Calculated properties

derived from Berry phases for the Born charges (r2SCAN) gives pyrochlore gadolinium zirconate a largest principal component of the Born dynamical charge on zirconium of 6.03 e.